Calculated properties

## K4SiS4 (P42/nmc)
r²SCAN+rVV10 results
ΔE_hull: 20 meV per atom
E_coh per atom: 3.68 eV/atom
density: 2.08 g/cc

## monoclinic Li₂B₆O₉F₂ (Cc), mobile electrons
HSE06 with spin–orbit coupling results
(S²σ/τ)_max at room temperature: 3.4 ×10¹⁰ W/(m K² s)
(S²σ/τ)_max at T = 600 K: 9.3 ×10¹⁰ W/(m K² s)
(S²σ/τ)_max at T = 900 K: 15 ×10¹⁰ W/(m K² s)

## La3Mg3In8 (Immm)
DFT-r2SCAN results
mean Bader effective charge Q_B of La: 1.31 e
mean Bader effective charge Q_B of Mg: 1.16 e
mean Bader effective charge Q_B of In: -0.93 e

## rhombohedral cesium dibromoiodide (CsIBr₂) (R-3m), (11-20) facet, 12.8 Å film
DFT-HSE06 results
mean nearest-neighbor separation: 2.975 Å
film thickness (nucleus to nucleus): 10.42 Å
minimum atomic pair distance r_min: 2.698 Å

## triclinic GeAs₂O₇ (P-1)
r²SCAN+rVV10 results
shear modulus: 40 GPa
modulus of elasticity in tension: 102 GPa

## Pnma Ni2Si(001) on P4/mbm V3B2(110)
r²SCAN+rVV10 results
work of separation: 4.99 J/m^2
d_min (film–substrate): 2.32 Å
contact potential difference Φ(Ni₂Si) − Φ(V₃B₂): -0.199 eV

## K2MgO2 (Ibam)
DFT-r2SCAN results
theoretical minimum direct band gap: 3.75 eV

## triclinic KHSO₃ (P-1), on the lattice of KHSeO3
HSEsol results
theoretical minimum direct band gap: 6.425 eV

## monoclinic Cs₂NpI₄Cl₂ (C2/m)
r²SCAN+rVV10 results
electron effective mass along a: 9.9 mₑ
b-axis electron effective mass: 21 mₑ

## rhombohedral Y₃In₃ZrSe₈ (R-3m), mobile electrons
r²SCAN with spin–orbit coupling results
remark: The undoped crystal's own electrons and holes change the coefficient by 10 μV/K or more up to 10¹⁸ per cm³ at 300 K, up to 10¹⁹ at 600 K and up to 10²⁰ at 900 K, and the second set's often at heavier doping and lower temperature too. Those values, of which some even have their sign reversed, hang on the gap, and on giving electrons and holes the same relaxation time. r2SCAN usually makes a gap too narrow. HSE06 gives these bands a gap of 0.48 eV
maximum S²σ/τ at 600 K for abs(S) ≥ 100 μV/K: 13 ×10¹⁰ W/(m K² s)

## monoclinic Na₂ZnPt₂O₆ (C2/m), at 600 K
DFT-r2SCAN results
median phonon MFP for thermal transport: 12 nm
κ-weighted median phonon speed: 3.0 km s⁻¹
median τ_ph (heat carriers): 4.0 ps

## monoclinic Ba₂SiSe₄ (P2₁/m), Si vacancy
r²SCAN+rVV10 with HSE06 band edges results
(2-/3-) thermodynamic transition level above the valence band edge: 2.28 eV
(2-/3-) thermodynamic transition level below the conduction band edge: 0.97 eV
(3-/4-) thermodynamic transition level above the valence band edge: 2.34 eV
(3-/4-) thermodynamic transition level below the conduction band edge: 0.91 eV

## orthorhombic BaAsF₅ (Pbcm)
DFT-r2SCAN results
mean onsite force constant of the barium atoms: 105 N/m
mean onsite force constant of the arsenic atoms: 318 N/m
mean onsite force constant of the fluorine atoms: 95 N/m

## tetragonal Mg₂Pt₉Sn (P4/mmm), neutral Pt vacancy (site 3 of 4), 24-atom cell, from the pure elements
vdW-DF-cx results
remark: doubtful: it includes the strain energy of another functional's geometry
formation energy: 2.33 eV

## monoclinic ZrTa₅C₆ (C2/m)
DFT-r2SCAN results
unscreened plasma frequency: 6.81 eV
root-mean-square Fermi velocity: 8.40 ×10⁵ m/s
product of resistivity and mean free path: 9.19 ×10⁻¹⁶ Ω m²
min. plasma freq.: 6.48 eV
highest plasma frequency ω_p in any direction: 7.00 eV
ρλ product along the best axis: 8.70 ×10⁻¹⁶ Ω m²

## Y2In2AlN5 (R-3m)
DFT-HSE06 results
lowest Γ-point phonon frequency excluding acoustic modes (imaginary reported as negative): 78.51 1/cm